Simulation summary

Compound	Symmetry	Method	Result
Au2 Ba1 Zn1	#166	DFT (r2SCAN)	free-carrier plasma energy without interband screening 5.28 eV; lowest bare plasma energy over all polarisations 3.08 eV; energy of the lowest-lying plasmon 7.28 eV; Q_LSP (−ε′/ε″) at 633 nm 0.66; opaque-surface solar absorptance α_sol 37 %; VLT (10 nm film) 40 %
Au1 Ba4 Br2 Ir1	#10	r²SCAN+rVV10	free-carrier plasma energy without interband screening 2.65 eV; lowest bare plasma energy over all polarisations 1.38 eV; opaque-surface solar absorptance α_sol 72 %; VLT (10 nm film) 64 %; bandwidth of hyperbolic dispersion 0.41 eV; average interband ε₂ between 800 and 2500 nm 3.9
Mn	#213	DFT (r2SCAN)	free-carrier plasma energy without interband screening 0.94 eV; energy of the lowest-lying plasmon 12.53 eV; opaque-surface solar absorptance α_sol 45 %; VLT (10 nm film) 22 %; average interband ε₂ between 800 and 2500 nm 41
Ir4 Sc4 Y5	#87	DFT (r2SCAN)	free-carrier plasma energy without interband screening 2.03 eV; lowest bare plasma energy over all polarisations 1.86 eV; energy of the lowest-lying plasmon 13.02 eV; opaque-surface solar absorptance α_sol 47 %; VLT (10 nm film) 31 %; bandwidth of hyperbolic dispersion 0.00 eV
C1 Y2	#164	r²SCAN+rVV10	free-carrier plasma energy without interband screening 1.54 eV; lowest bare plasma energy over all polarisations 1.26 eV; energy of the lowest-lying plasmon 12.13 eV; opaque-surface solar absorptance α_sol 63 %; VLT (10 nm film) 48 %; bandwidth of hyperbolic dispersion 0.00 eV
Mg12 Sc1 Y3	#123	DFT (r2SCAN)	free-carrier plasma energy without interband screening 4.43 eV; energy of the lowest-lying plasmon 11.29 eV; Q_LSP (−ε′/ε″) at 633 nm 0.53; opaque-surface solar absorptance α_sol 35 %; VLT (10 nm film) 40 %; bandwidth of hyperbolic dispersion 0.00 eV
ScAg4	I4/mmm	DFT (r2SCAN)	free-carrier plasma energy without interband screening 4.79 eV; lowest bare plasma energy over all polarisations 4.62 eV; energy of the lowest-lying plasmon 9.25 eV; Q_LSP (−ε′/ε″) at 633 nm 0.26; opaque-surface solar absorptance α_sol 40 %; VLT (10 nm film) 29 %
Al3 Au4 Cu1	#139	DFT (r2SCAN)	free-carrier plasma energy without interband screening 7.24 eV; lowest bare plasma energy over all polarisations 6.08 eV; energy of the lowest-lying plasmon 16.21 eV; Q_LSP (−ε′/ε″) at 633 nm 0.68; opaque-surface solar absorptance α_sol 24 %; VLT (10 nm film) 17 %
Ti3PdC2	P63/mmc	DFT (r2SCAN)	free-carrier plasma energy without interband screening 3.57 eV; lowest bare plasma energy over all polarisations 3.27 eV; energy of the lowest-lying plasmon 11.39 eV; opaque-surface solar absorptance α_sol 46 %; VLT (10 nm film) 25 %; bandwidth of hyperbolic dispersion 0.00 eV
Au1 Ga1 Y2	#38	DFT (r2SCAN)	free-carrier plasma energy without interband screening 3.53 eV; lowest bare plasma energy over all polarisations 1.89 eV; energy of the lowest-lying plasmon 12.98 eV; Q_LSP (−ε′/ε″) at 633 nm 0.13; opaque-surface solar absorptance α_sol 44 %; VLT (10 nm film) 32 %
Ge2 Mo1 Ti2	#127	DFT (r2SCAN)	free-carrier plasma energy without interband screening 2.28 eV; energy of the lowest-lying plasmon 19.58 eV; opaque-surface solar absorptance α_sol 45 %; VLT (10 nm film) 22 %; bandwidth of hyperbolic dispersion 0.00 eV; average interband ε₂ between 800 and 2500 nm 40
SrMg8Rh4	I4/mmm	DFT (r2SCAN)	free-carrier plasma energy without interband screening 4.45 eV; lowest bare plasma energy over all polarisations 3.47 eV; energy of the lowest-lying plasmon 10.89 eV; Q_LSP (−ε′/ε″) at 633 nm 0.38; opaque-surface solar absorptance α_sol 38 %; VLT (10 nm film) 34 %
Ge3 In1 Sr4	#25	DFT (r2SCAN)	free-carrier plasma energy without interband screening 2.26 eV; lowest bare plasma energy over all polarisations 0.58 eV; energy of the lowest-lying plasmon 11.53 eV; opaque-surface solar absorptance α_sol 59 %; VLT (10 nm film) 29 %; bandwidth of hyperbolic dispersion 0.60 eV
BaAl2Si2	Cmcm	DFT (r2SCAN)	free-carrier plasma energy without interband screening 2.24 eV; lowest bare plasma energy over all polarisations 1.77 eV; energy of the lowest-lying plasmon 12.68 eV; opaque-surface solar absorptance α_sol 53 %; VLT (10 nm film) 18 %; bandwidth of hyperbolic dispersion 0.02 eV
YSc2S2	R-3m	DFT (r2SCAN)	free-carrier plasma energy without interband screening 2.64 eV; lowest bare plasma energy over all polarisations 2.55 eV; energy of the lowest-lying plasmon 17.90 eV; Q_LSP (−ε′/ε″) at 633 nm 0.58; opaque-surface solar absorptance α_sol 45 %; VLT (10 nm film) 47 %
LaMg2Zn	F-43m	DFT (r2SCAN)	free-carrier plasma energy without interband screening 4.43 eV; energy of the lowest-lying plasmon 11.51 eV; onset of interband transitions 0.56 eV; opaque-surface solar absorptance α_sol 42 %; VLT (10 nm film) 15 %; average interband ε₂ between 800 and 2500 nm 17
Ag5 Ga1 Zn1	#123	DFT (r2SCAN)	free-carrier plasma energy without interband screening 8.11 eV; lowest bare plasma energy over all polarisations 7.61 eV; Q_LSP (−ε′/ε″) at 633 nm 3.3; opaque-surface solar absorptance α_sol 13 %; VLT (10 nm film) 44 %; bandwidth of hyperbolic dispersion 0.00 eV
Dy1 Po1	#225	r²SCAN+rVV10	free-carrier plasma energy without interband screening 5.57 eV; energy of the lowest-lying plasmon 13.51 eV; Q_LSP (−ε′/ε″) at 633 nm 0.35; opaque-surface solar absorptance α_sol 47 %; VLT (10 nm film) 72 %; average interband ε₂ between 800 and 2500 nm 5.2
Ga1 Ni4 Zn5	#12	DFT (r2SCAN)	free-carrier plasma energy without interband screening 5.21 eV; lowest bare plasma energy over all polarisations 4.66 eV; energy of the lowest-lying plasmon 13.88 eV; Q_LSP (−ε′/ε″) at 633 nm 0.68; opaque-surface solar absorptance α_sol 35 %; VLT (10 nm film) 35 %
Cu4 Ge4 Zr3	#71	DFT (r2SCAN)	free-carrier plasma energy without interband screening 3.41 eV; lowest bare plasma energy over all polarisations 3.11 eV; energy of the lowest-lying plasmon 16.87 eV; opaque-surface solar absorptance α_sol 48 %; VLT (10 nm film) 20 %; bandwidth of hyperbolic dispersion 0.00 eV
Cr2 Ni9 V1	#123	DFT (r2SCAN)	free-carrier plasma energy without interband screening 3.04 eV; lowest bare plasma energy over all polarisations 2.15 eV; energy of the lowest-lying plasmon 10.83 eV; Q_LSP (−ε′/ε″) at 633 nm 0.15; opaque-surface solar absorptance α_sol 33 %; VLT (10 nm film) 11 %
Pd3Cu5	Cmmm	DFT (r2SCAN)	free-carrier plasma energy without interband screening 6.39 eV; lowest bare plasma energy over all polarisations 6.22 eV; Q_LSP (−ε′/ε″) at 633 nm 0.53; opaque-surface solar absorptance α_sol 34 %; VLT (10 nm film) 28 %; bandwidth of hyperbolic dispersion 0.00 eV
Ba1 Cu1 Rh2	#166	DFT (r2SCAN)	free-carrier plasma energy without interband screening 2.71 eV; lowest bare plasma energy over all polarisations 0.74 eV; energy of the lowest-lying plasmon 6.61 eV; opaque-surface solar absorptance α_sol 42 %; VLT (10 nm film) 25 %; bandwidth of hyperbolic dispersion 0.05 eV
C1 Cr2 Rh1	#160	DFT (r2SCAN)	free-carrier plasma energy without interband screening 3.47 eV; energy of the lowest-lying plasmon 11.56 eV; Q_LSP (−ε′/ε″) at 633 nm 0.31; opaque-surface solar absorptance α_sol 32 %; VLT (10 nm film) 14 %; average interband ε₂ between 800 and 2500 nm 69
Bi1 Se3 Sn1	#11	r²SCAN+rVV10	free-carrier plasma energy without interband screening 2.12 eV; lowest bare plasma energy over all polarisations 1.32 eV; energy of the lowest-lying plasmon 16.89 eV; opaque-surface solar absorptance α_sol 61 %; VLT (10 nm film) 35 %; bandwidth of hyperbolic dispersion 0.00 eV
Ti4ZnGaC2	P-6m2	DFT (r2SCAN)	free-carrier plasma energy without interband screening 3.98 eV; lowest bare plasma energy over all polarisations 1.71 eV; energy of the lowest-lying plasmon 16.41 eV; opaque-surface solar absorptance α_sol 48 %; VLT (10 nm film) 29 %; bandwidth of hyperbolic dispersion 0.00 eV
Ag1 Si2 Sr1 Zn1	#119	DFT (r2SCAN)	free-carrier plasma energy without interband screening 4.75 eV; lowest bare plasma energy over all polarisations 4.38 eV; energy of the lowest-lying plasmon 13.79 eV; opaque-surface solar absorptance α_sol 51 %; VLT (10 nm film) 31 %; bandwidth of hyperbolic dispersion 0.08 eV
Sr4Pt2Au	R-3m	DFT (r2SCAN)	free-carrier plasma energy without interband screening 2.87 eV; energy of the lowest-lying plasmon 9.97 eV; opaque-surface solar absorptance α_sol 48 %; VLT (10 nm film) 48 %; bandwidth of hyperbolic dispersion 0.00 eV; average interband ε₂ between 800 and 2500 nm 31
Bi2 O1 Y2	#12	r²SCAN+rVV10	free-carrier plasma energy without interband screening 2.50 eV; lowest bare plasma energy over all polarisations 1.16 eV; energy of the lowest-lying plasmon 14.01 eV; opaque-surface solar absorptance α_sol 58 %; VLT (10 nm film) 32 %; bandwidth of hyperbolic dispersion 0.23 eV
MgPd4Au3	I4/mmm	DFT (r2SCAN)	free-carrier plasma energy without interband screening 4.96 eV; lowest bare plasma energy over all polarisations 4.76 eV; Q_LSP (−ε′/ε″) at 633 nm 0.43; opaque-surface solar absorptance α_sol 35 %; VLT (10 nm film) 29 %; bandwidth of hyperbolic dispersion 0.00 eV
Ca1 Cu4 Mg1	#216	DFT (r2SCAN)	free-carrier plasma energy without interband screening 5.61 eV; energy of the lowest-lying plasmon 8.99 eV; Q_LSP (−ε′/ε″) at 633 nm 1.2; opaque-surface solar absorptance α_sol 27 %; VLT (10 nm film) 38 %; average interband ε₂ between 800 and 2500 nm 33
Ga	#2	DFT (r2SCAN)	free-carrier plasma energy without interband screening 10.81 eV; lowest bare plasma energy over all polarisations 10.06 eV; energy of the lowest-lying plasmon 13.76 eV; Q_LSP (−ε′/ε″) at 633 nm 1.0; opaque-surface solar absorptance α_sol 14 %; VLT (10 nm film) 7 %